Calculated properties

## erbium cobalt silver boride (ErCoAgB2) [No. 119]
MACE-MPA-0 (machine-learned potential) results
unit cell volume (10 atoms): 125.2 Å³

## PrMgPdZn3 [Amm2]
DFT-r2SCAN results
unit-cell volume (Z = 2): 223.4 Å³

## Y2ScInN4 [P4mm]
DFT (LDA) results
cell volume: 103.0 Å³
number of formula units Z: 1

## Al3BAs4 [No. 38]
GFN1-xTB (tight binding) results
unit cell volume: 311.3 Å³
number of formula units Z: 2
volume per atom: 19.46 Å³

## Ir3Ga2Al [P4/mmm]
DFT-HSE06 results
unit cell volume (6 atoms): 81.79 Å³
volume per atom: 13.63 Å³

## hafnium molybdenum nitride (HfMoN2) [No. 187]
PET-OMAD-S (machine-learned potential) results
cell volume V (Z = 1): 42.65 Å³
volume per atom: 10.66 Å³

## Cd2Si2PSbAs2 [C2]
MS0 results
volume of the unit cell: 393.9 Å³
number of formula units Z: 2

## strontium copper vanadium fluoride (Sr2Cu2VF12) [No. 2]
PBE+U results
unit cell volume: 255.3 Å³
number of formula units Z: 1

## Sc2GeSi [No. 38]
DFT-PBEsol results
volume of the conventional unit cell (8 atoms): 144.9 Å³

## yttrium rhodium carbide (YRhC2) [No. 38]
DFT-HSE06 results
unit cell volume: 105.6 Å³
number of formula units Z: 2

## KNbO3 [Pm-3m]
r²SCAN+D3(BJ)-ATM results
volume of the unit cell: 63.48 Å³
number of atoms in the cell: 5

## Y2In2Se5S [No. 8]
HSE06+D3(BJ) results
unit cell volume: 538.2 Å³
number of atoms in the cell: 20